First-principles data

Zn2InMg in P-1 was studied in PET-OMAD-S (machine-learned potential), where its unit cell volume (4 atoms) equals 73.83 Å³ and its volume per atom equals 18.46 Å³.